1. defect chalcopyrite Ga$_{2}$ZnS$_{4}$, (100) surface plane: HSE06, as a correction to r2SCAN+rVV10 (remark: about 0.5 eV less on a face of like energy) surface ionisation energy (IE) of the most stable crystal face calculated with HSE06 7.76 eV, surface HSE06 electron affinity 4.08 eV